Computed values

* ZnS0.1875Se0.6875Te0.125/ZnSe heterojunction, coherently strained to (001)-oriented GaAs: HSE06 with spin–orbit coupling conduction band lineup (second layer measured from the first layer) -0.012 eV, valence band lineup (first layer measured from the second layer) 0.190 eV, theoretical bandgap of the first layer 2.141 eV, theoretical bandgap of the second layer 2.318 eV